Computed values

We ran r2SCAN meta-GGA on triclinic Sc3Fe2Ge4 (P-1, No. 2) and found that its magnetic moment is 0.00 μB/atom.

We ran DFT-LDA on Ag2MgZrSeS3 (Pm) and found that its theoretical smallest direct gap is 0.944 eV.

We ran DFT-LDA on C6H8O4 (P1) (at 1 GPa) and found that its hole mass (harmonic mean over directions) is 3.986 m_e.

When hexagonal SrZrSi3O9 (P-6c2, No. 188) is calculated with r2SCAN meta-GGA, the static dielectric constant is 8.6.

We ran r2SCAN+rVV10 on orthorhombic NO3Br (P2_12_12_1, No. 19) and found that its theoretical band gap is 2.49 eV.

When orthorhombic ScTe5 (Cmcm, No. 63) is calculated with r2SCAN+D4, the bulk modulus is 22 GPa.

When rhombohedral GdCuF6 (R-3m, No. 166) (on the lattice of LaCuF6) is calculated with PBEsol+SOC (remark: doubtful), the hole mass (harmonic mean over directions) is 1.469 m_e.

When tetragonal CrTiWO6 (P4_2nm, No. 102) is calculated with r2SCAN+U and HSE06 (remark: signs depend on the cell's orientation), the piezoelectric strain coefficient (d15) is 1.4 pC/N, the piezoelectric strain coefficient (d31) is 0.4 pC/N and the piezoelectric strain coefficient (d33) is 1.1 pC/N.

We ran r2SCAN meta-GGA on WC-type TcC and found that its formation energy is 0.06 eV/atom.

We ran r2SCAN+rVV10 on a-Si-C-H (41 at.% C and 17 at.% H, balance Si, ρ = 1.916 g/cm³) (remark: a learned potential made the glass) and found that its harmonic heat capacity (100 K) is 0.186 J/(g K), its harmonic heat capacity (150 K) is 0.362 J/(g K), its harmonic heat capacity (200 K) is 0.533 J/(g K), its harmonic heat capacity (250 K) is 0.683 J/(g K), its harmonic heat capacity (300 K) is 0.809 J/(g K) and its harmonic heat capacity (400 K) is 0.992 J/(g K).

When tetragonal ScMn2Si2 (I4/mmm, No. 139) (on the lattice of DyMn2Si2) is calculated with WC, the density of states within about 0.2 eV of the Fermi level is 0.591 states/eV per atom, the spin polarisation near the Fermi level is -14.66 % and the largest spin moment on one atom is 1.827 μB.

When orthorhombic MoPt (Pmma, No. 51) is calculated with DFT (PBEsol), the volume is 14.9 Å³/atom.

When hexagonal AlTi4N2S (P-6m2, No. 187) is calculated with r2SCAN meta-GGA, the unscreened plasma energy of free electrons is 3.60 eV, the least unscreened plasma energy over polarisations is 2.47 eV, the lowest plasmon is 16.34 eV, the sunlight absorbed by an opaque piece is 43 %, the daylight through a 10 nm film is 23 % and the width of hyperbolic range is 0.00 eV.

When hexagonal HfMnC (P-62m, No. 189) is calculated with DFT (PBEsol), the formation energy is -0.46 eV/atom.

When monoclinic LiAc2RuO6 (P2_1/c, No. 14) is calculated with r2SCAN meta-GGA, the electrons per atom (filled shells, Ac 6d) is 1.0, the band centre from the valence band top (filled shells, Ac 6d) is -3.15 eV, the electrons per atom (filled shells, Ac 5f) is 0.4, the band centre from the valence band top (filled shells, Ac 5f) is -2.73 eV, the electrons per atom (filled shells, Ru 4d) is 5.5 and the band centre from the valence band top (filled shells, Ru 4d) is -4.20 eV.

We ran r2SCAN meta-GGA on the (010) surface of ZnBeSe2 (Pmc21) (ending in ZnSe over Be) and found that its surface energy is 0.47 J/m2.